Computed values

compound, symmetry, functional, result
rubidium tetrafluoroaurate (RbAuF4), No. 12, "a learned potential, harmonic, on a structure that the potential relaxed and DFT didn't", ratio of the lowest phonon gap's upper edge to its lower (1 if there is no gap) by a learned potential 1.31; zero-point energy by a learned potential 45.4 meV per atom; vibrational entropy at 298 K by a learned potential 198.6 J/(mol K)
In3GaN4, P-4m2, PET-OMAD-S (machine-learned potential), lowest optical phonon at the zone centre (negative if imaginary) 87.55 cm⁻¹; mean linear thermal expansion coefficient at 300 K 4.350 10⁻⁶/K; mean Grüneisen parameter at 300 K 0.823; heat capacity at constant pressure at 300 K 154.96 J/(mol K); entropy at 298.15 K 173.44 J/(mol K)
2H-CuInO2, P63/mmc, PET-OMAD-S (machine-learned potential), lowest optical phonon at the zone centre (negative if imaginary) 30.18 cm⁻¹; mean linear thermal expansion coefficient at 300 K 2.363 10⁻⁶/K; thermal expansion coefficient across the c axis at 300 K -2.429 10⁻⁶/K; thermal expansion coefficient along the c axis at 300 K 11.95 10⁻⁶/K; mean Grüneisen parameter at 300 K 0.361; heat capacity at constant pressure at 300 K 80.96 J/(mol K)
Mg3Pd2AuH3, P-3m1, "r²SCAN, quasi-harmonic to first order, at constant pressure", heat capacity at constant pressure at 300 K by r2SCAN 180.9 J/(mol K)